DFT results

compound	symmetry	case	theory	remark	result
La₂ZnPdO₆	P2₁/c	V_O, 4e Wyckoff site, (x, y, z) = (0.34, 0.21, 0.05)	r²SCAN with HSE06 band edges	-	zero phonon line (hole capture at charge 0) 1.65 eV
CaTe₂O₅	P2₁/c	La_Ca	r²SCAN with HSE06 band edges	-	zero phonon line (hole capture at charge 0) 3.48 eV; relaxation energy (hole capture at charge 0) 1.81 eV; mean phonon energy (hole capture at charge 0) 41 meV; lower bound on the Huang Rhys factor (hole capture at charge 0) 44.4; classical barrier to nonradiative capture (hole capture at charge 0) 0.38 eV; emission peak if radiative (hole capture at charge 0) 1.67 eV
corundum (Al₂O₃)	-	Cr_Al	DD-RSH-CAM	further charges may be stable	zero phonon line (hole capture at charge -1) 6.81 eV; relaxation energy (hole capture at charge -1) 1.68 eV; mean phonon energy (hole capture at charge -1) 84 meV; lower bound on the Huang Rhys factor (hole capture at charge -1) 20.0; classical barrier to nonradiative capture (hole capture at charge -1) 3.90 eV; emission peak if radiative (hole capture at charge -1) 5.12 eV